First-principles data

At the GGA-PBEsol level, rock salt RbBr (remark: doubtful) shows a mean Gruneisen parameter ⟨γ⟩ (300 K) of 1.606. When it is measured, the Grüneisen parameter is 1.47 (300 K).